First-principles data

We ran DFT (r2SCAN) on Y$_3$AgO$_6$ (#2) and found that its unit cell volume (10 atoms) is 134.9 Å³.

We ran SevenNet-l3i5 (machine-learned potential) on OsBiSe (#14) and found that its unit cell volume is 261.9 Å³, its number of atoms in the cell is 12 and its volume per atom is 21.83 Å³.